crystal & symmetry & system & functional & result \\
\hline
HfY2CaO6 & R3, rhombohedral & - & DFT-r2SCAN & dominant Raman mode frequency 508 cm-1; percent area of the most intense Raman band 26; absolute Raman scattering efficiency of the strongest line 65 ×10⁻⁹ per cm per sr; sum of the scattering efficiencies of all Raman lines 250 ×10⁻⁹ per cm per sr; average electronic dielectric constant 3.81 \\
Zr4MnPd3 & P4/mmm & - & DFT-PBEsol & lowest zone-center optical phonon frequency (negative if imaginary) 45.73 cm-1 \\
NpInPb2Br8 & P2/m, monoclinic & - & r2SCAN+U & m(Np) 3.78 μB \\
ZnY2Si & Amm2, orthorhombic & - & DFT-r2SCAN & E_form -0.68 eV/atom \\
CaAu2O4 & I41/a & Co on Ca's site, in equilibrium with the phases into which the crystal would decompose & r2SCAN with HSE06 band edges & formation energy (E_F = E_g/2) 2.86 eV \\
Ag3Co3Y & Cmcm, orthorhombic & - & DFT-r2SCAN & average volume per atom 16.3 Å3/atom \\
NpNaRb2Cl6 & P2_1/c, monoclinic & 237Np Mössbauer spectroscopy & DFT-r2SCAN & Np IS vs. NpAl2 29 mm/s \\
Mo2SrBaO8 & I-4m2, tetragonal & - & DFT-r2SCAN & E(VB) − E(VB−1) 0.00 eV \\
L12 Pt3V & - & - & optB88-vdW & lowest zone-center optical phonon frequency (negative if imaginary) 104.1 cm-1 \\
BaPt2Ga5 & Immm & - & DFT-r2SCAN & interband part of Im ε(ω) at a photon energy of 3 eV 11; interband part of Im ε(ω) at a photon energy of 5 eV 7.3 \\
K2MnW3O12 & R-3m & - & r2SCAN+U & effective density of states in the valence band at room temperature 4.6e+20 cm^-3; ΔE to next VB (same spin) 0.01 eV; absolute energy difference between the majority- and minority-spin VBMs 0.01 eV \\
rutile SnO2 & P42/mnm & - & DFT-r2SCAN & electron–LO-phonon coupling constant α_e 1.01; polaron binding energy E_pol (electron) 73 meV; polaron-renormalized electron effective mass 0.26 m0; hole Fröhlich coupling constant 2.63; binding energy of the hole polaron 196 meV; polaronic hole mass 2.6 m0 \\
Ag2In2SeS3 & C2 & Ni on In's site & r2SCAN+rVV10 with HSE06 band edges & zero-phonon line (ZPL) for hole capture at q = -1 0.82 eV; relaxation energy for hole capture in charge state -1 0.16 eV; avg. phonon energy (h⁺ capture at q = -1) 21 meV; Huang–Rhys factor S (lower bound, hole capture, q = -1) 7.4; classical energy barrier for hole capture by multiphonon emission at charge -1 0.68 eV; free-to-bound emission peak (radiative hole capture, initial q = -1) 0.66 eV \\
AgCa2Ge2 & P4/mbm, tetragonal & - & DFT-r2SCAN & E_form -0.53 eV/atom \\
UP2O8I & C2/m & - & DFT-r2SCAN & m_h* (∥ b) 2.5 m0; hole effective mass along [100] 8.3 m0 \\
RaTe2 & I4/mcm, tetragonal & - & r2SCAN+rVV10 & E_hull 9 meV per atom; cohesive energy E_c 3.58 eV/atom; density 6.45 g cm⁻³; ΔH_f (incl. SOC) -1.349 eV/atom \\